{"compound": "C3H9ClOPdS", "space_group": "P21/c", "method": "r²SCAN+rVV10", "nearest neighbours (H–C) [Å]": 1.09, "nearest neighbours (O–S) [Å]": 1.48, "nearest neighbours (Pd–C) [Å]": 2.03, "nearest neighbours (Pd–Cl) [Å]": 2.38}
{"compound": "Rb3Cd2MnCl9", "space_group": "P-3m1", "method": "r²SCAN+U+rVV10", "nearest neighbours (Mn–Cl) [Å]": 2.51, "nearest neighbours (Cd–Cl) [Å]": 2.59, "nearest neighbours (Rb–Cl) [Å]": 3.62}